DFT results

1. In₄GaSb₂As₃ (#8): PBEsol average distance between Sb and its 4 nearest neighbours 2.756 Å, average distance between As and its 4 nearest neighbours 2.618 Å
2. BaMg₂SbAs (#12): PBEsol average distance between Sb and its 4 nearest neighbours 2.865 Å, average distance between As and its 4 nearest neighbours 2.734 Å